Calculated properties

r²SCAN gives La4Ni3Ga in Pmm2 an electric field gradient Vzz at Ga of 6.35 ×10²¹ V/m², a quadrupole asymmetry parameter for gallium of 0.16, a Ga quadrupolar coupling magnitude of 26.3 MHz and a highest nuclear quadrupole resonance frequency of gallium of 13.2 MHz.

r²SCAN predicts that Th2RuPt3Si4 in P-4m2 has an electric field gradient Vzz at Th of 11.9 ×10²¹ V/m², a Th quadrupolar coupling magnitude of 895 MHz, a highest nuclear quadrupole resonance frequency of thorium of 267 MHz, an electric field gradient Vzz at Ru of -13.0 ×10²¹ V/m² and a quadrupole asymmetry parameter for ruthenium of 0.00.